compound, symmetry, theory, result
AlCuZr, #74, GGA-PBEsol, unit cell volume 190.7 Å³; number of formula units Z 4
Al₂GaNb, #119, r²SCAN, unit cell volume (Z = 2) 124.8 Å³